Simulation summary

According to r2SCAN with spin–orbit coupling, C12H14Cl2O5S [P-1, no. 2] has a hole-band spin splitting of 0.00 meV, a coefficient α of the SOC-induced valence-band spin splitting of 0.00 eV Å, a conduction-band spin splitting of 0.00 meV and a CB spin-splitting coefficient α of 0.00 eV Å.

According to r2SCAN with spin–orbit coupling, In2GaF5 [P4/mmm, no. 123] has a hole-band spin splitting of 0.00 meV, a coefficient α of the SOC-induced valence-band spin splitting of 0.00 eV Å, a conduction-band spin splitting of 0.00 meV and a CB spin-splitting coefficient α of 0.00 eV Å.

At the r2SCAN with spin–orbit coupling level, Fr4HfTe4 [I-42m, no. 121] shows a hole-band spin splitting of 5 meV, a coefficient α of the SOC-induced valence-band spin splitting of 0.11 eV Å, a conduction-band spin splitting of 23 meV and a CB spin-splitting coefficient α of 0.32 eV Å.

At the r2SCAN with spin–orbit coupling level, KAgBr4 [C2/c] shows a hole-band spin splitting of 0.00 meV, a coefficient α of the SOC-induced valence-band spin splitting of 0.00 eV Å, a conduction-band spin splitting of 0.00 meV and a CB spin-splitting coefficient α of 0.00 eV Å.

According to r2SCAN with spin–orbit coupling, Rb2LiTlTe2 [Ibam, no. 72] has a hole-band spin splitting of 0.00 meV, a coefficient α of the SOC-induced valence-band spin splitting of 0.00 eV Å, a conduction-band spin splitting of 0.00 meV and a CB spin-splitting coefficient α of 0.00 eV Å.

At the r2SCAN with spin–orbit coupling level, LuAl3C3 [P63/mmc] shows a hole-band spin splitting of 0.00 meV, a coefficient α of the SOC-induced valence-band spin splitting of 0.00 eV Å, a conduction-band spin splitting of 0.00 meV and a CB spin-splitting coefficient α of 0.00 eV Å.

According to r2SCAN with spin–orbit coupling, Zn2TeF8 [C2/m] has a hole-band spin splitting of 0.00 meV, a coefficient α of the SOC-induced valence-band spin splitting of 0.00 eV Å, a conduction-band spin splitting of 0.00 meV and a CB spin-splitting coefficient α of 0.00 eV Å.

According to r2SCAN with spin–orbit coupling, SrMgTe2 [R-3m, no. 166] has a hole-band spin splitting of 0.00 meV, a coefficient α of the SOC-induced valence-band spin splitting of 0.00 eV Å, a conduction-band spin splitting of 0.00 meV and a CB spin-splitting coefficient α of 0.00 eV Å.